crystal	space group	method	remark	result
monoclinic nickel diphosphide	-	r2SCAN+rVV10	-	total spin moment 0.00 μB/formula unit
NaLiMo2S4	P-1, #2	r2SCAN	-	total magnetic moment 0.00 μB per formula unit
Hf2MoNbO8	Amm2, #38	PBEsol	another spin order may be lower	magnetic moment 1.00 μB/formula unit
MnRhPt2	P4/mmm	r2SCAN	-	total magnetic moment per formula unit 0.00 μB
Ca5Ti3Ta4N12	P-3m1	r2SCAN	-	total spin moment 0.00 μB/formula unit
MnFe4Pt3Ni4	Pmmm, #47	PBEsol	another spin order may be lower	total magnetic moment per formula unit 17.96 μB
RbCl3	P212121, #19	r2SCAN+rVV10	-	total magnetic moment 0.00 μB per formula unit
Y2MnCrO6	P21/c, #14	r2SCAN+U	-	magnetic moment 0.00 μB per formula unit
AgPuF6	R-3, #148	r2SCAN	-	total spin moment 3.00 μB per formula unit
BaPbTi2O6	I4mm, #107	r2SCAN	-	net moment 0.00 μB/formula unit
rhodium diselenide	Pnma, #62	r2SCAN	-	total spin moment per formula unit 0.00 μB
DyCu2Pb	Fm-3m, #225	LDA	another spin order may be lower	net magnetisation 5.06 μB per formula unit
BiNb6O10(AsO4)5	P-4, #81	r2SCAN+rVV10	-	net magnetic moment 0.00 μB/formula unit
ZrTe2O8	C2/m, #12	r2SCAN	-	total spin moment 0.00 μB per formula unit
Tl2TeO3	P-3	r2SCAN+rVV10	-	total magnetic moment 0.00 μB per formula unit
PrRhSi	P4/nmm	HISS	other calculations of this phase find no net moment	total spin moment 2.32 μB/formula unit
CsPSe2	C2/m	HSE06	-	magnetic moment per formula unit 0.00 μB
ZnNi2GeO5	C2, #5	r2SCAN+U	-	magnetic moment per formula unit 0.00 μB
Sb2(NH3)NH3Cl10	P1, #1	r2SCAN+D4	-	magnetic moment 0.00 μB per formula unit
Os2TaGa	Fm-3m, #225	r2SCAN+rVV10	-	net moment 0.00 μB/formula unit
TaRu4Ga3	I4/mmm, #139	r2SCAN	-	net magnetic moment 0.00 μB/formula unit
BaAs	P-62m	r2SCAN	-	total spin moment 0.00 μB per formula unit
K2Al2Sb2O7	P-3m1	r2SCAN	-	total magnetic moment 0.00 μB/formula unit
Bi2Ti5Sn17O48	C2/m, #12	r2SCANh	-	net magnetic moment 0.00 μB/formula unit